Computed values

With r2SCAN+U, we obtain for monoclinic Ca3Cu3P4O16 [P2_1/c] an absolute difference between majority- and minority-spin VBM energies of 0.08 eV and an onset of opposite-spin states above the bottom of the conduction band of 0.04 eV.
With r2SCAN+rVV10, we obtain for triclinic Sc6NiBr10 [P-1] a stiffness matrix element C44 of 18.7 GPa, a stiffness matrix element C55 of 18.3 GPa, a stiffness matrix element C66 of 19.6 GPa, a stiffness matrix element C14 of -0.2 GPa, a stiffness matrix element C15 of -1.7 GPa and a stiffness matrix element C16 of -2.0 GPa.
With DFT-r2SCAN, we obtain for orthorhombic platinum diphosphide [Pnnm] (at 300 K) a 3rd-order/2nd-order force ratio in percent for thermal displacements with classical statistics of 10, a % of heat-carrying phonon scattering from 4ph processes of 3 and a coherence contribution to lattice thermal conductivity in percent of 0.00.
With DFT-r2SCAN, we obtain for rhombohedral Pd4MgLaSb2 [R-3m] a total DOS at the Fermi energy calculated with SOC of 0.38 per eV per atom.
With r2SCAN with HSE06 band edges, we obtain for Si_S in HP2-silicon(IV) sulfide [P2_1/c] (site 4e at 0.41 0.14 0.58) a zero-phonon transition energy for electron capture by the q = +1 defect of 2.57 eV, a reorganisation energy λ for electron capture by a centre of charge +1 of 0.61 eV, a mean phonon energy Eph for capture of an electron by the +1 charge state of 35 meV, a lower-bound estimate of the Huang–Rhys parameter S for electron trapping in charge state +1 of 17.4, a classical energy barrier to non-radiative electron capture by the defect in charge state +1 of 1.57 eV and a photoluminescence peak energy for radiative recombination of a conduction-band electron with the defect in charge state +1 of 1.96 eV.
Calculations on a-Si-B-O-N (cation ratio Si:B = 80:20, N/(N+O) = 0.69) with r2SCAN+rVV10 (remark: a learned potential made the glass) yield an electronic dielectric constant εel of 3.48 and a static relative permittivity of 6.82.
Calculations on monoclinic Y3GdO6 [C2] (at 600 K) with DFT-r2SCAN yield a 3rd-order/2nd-order force ratio in percent for thermal displacements with classical statistics of 20, a % of heat-carrying phonon scattering from 4ph processes of 4 and a coherence contribution to lattice thermal conductivity in percent of 16.
With DFT-HSE06, we obtain for monoclinic PuFr2O2Cl4 [C2/m] a calculated VBM–CBM gap of 2.8 eV.
With DFT-r2SCAN, we obtain for hexagonal NbSc6Te2 [P-62m] an E_f of -0.6 eV atom⁻¹.
Calculations on rhombohedral WTa2B6 [R-3m] (-2% uniaxial strain along [11-20]) with DFT-r2SCAN yield a DOS within ~0.2 eV of EF of 0.329 states/eV per atom, an E_strain of 6.121 meV/atom and a longitudinal stress in uniaxial tension (+) or compression (−) of -10.84 GPa.
With r2SCAN+rVV10 shifted to the HSE06 gap, we obtain for trigonal KRb2As2Cl9 [P321] a n(E ⊥ c) at 589 nm of 2.15 and a n (E ∥ c, λ = 589 nm) of 2.16.
With DFT-r2SCAN, we obtain for cubic In2Ca6N [Fm-3m] a lowest plasmon energy of 1.10 eV, an optical transparency window width ΔE above the plasmon of 0.00 eV, a percentage of solar radiation absorbed by an opaque slab of 55 %, a daylight transmittance of a 10 nm film of 35 % and an average interband ε₂ between 800 and 2500 nm of 4.0.
With DFT-r2SCAN, we obtain for Ba2YBiO6 [R-3] an E_f of -2.7 eV atom⁻¹.
With DFT-r2SCAN, we obtain for monoclinic TmDyLi2Se4 [P2/m] a me* of 0.47 mₑ.
Calculations on tetragonal InLa2O2 [I4/mmm] with DFT-r2SCAN yield a mean onsite force constant of the lanthanum atoms of 169 N/m, a mean onsite force constant of the indium atoms of 26 N/m and a mean onsite force constant of the oxygen atoms of 125 N/m.
With DFT-r2SCAN, we obtain for orthorhombic BiZr6Mg [Amm2] a mean atomic volume of 23 Å3/atom.
With optPBE-vdW, we obtain for Hg_Ga (site 1 of 3) in orthorhombic Ga4Ni3RhY2 [C222] (1 in 12) a DOS within ~0.4 eV of EF of 0.630 states/eV per atom.
Calculations on the (101) surface of BiCuOSe [P4/nmm] with DFT-r2SCAN yield a γ_surf of 0.5 J m⁻².
Calculations on Be_Ga-Mn_Ga in gallium(III) nitride with DFT-HSE06 yield a total magnetisation (charge state +1) of 2 μB, a total magnetisation (charge state 0) of 3 μB, a total magnetisation (charge state -1) of 4 μB and a total magnetisation (charge state -2) of 5 μB.
Calculations on rhombohedral Al3AgTi2 [R-3m] with DFT-r2SCAN yield a mean atomic spin moment of titanium including its induced spin density of 0.93 μB.
With DFT-r2SCAN, we obtain for SrRu2GeAs [I4mm] (+2% biaxial strain in the (001) plane) a lowest zone-center optical phonon frequency (negative if imaginary) of 111.0 1/cm.
With DFT-r2SCAN, we obtain for tetragonal Al4Y5La [P4/mmm] a spectral extent of optical hyperbolicity of 0.00 eV and an average interband ε₂ between 800 and 2500 nm of 34.
Calculations on chalcopyrite-type CuPN2 (+2.25% uniaxial strain along [110], other dimensions held) with SG4 yield an E_strain of 4.981 meV/atom and a longitudinal stress in uniaxial tension (+) or compression (−) of 7.655 GPa.
Calculations on tetragonal NbTi3C4 [I4/mmm] with anisotropic Eliashberg theory in PBEsol yield a critical temperature within the anisotropic Migdal–Eliashberg formalism of 0.8 K.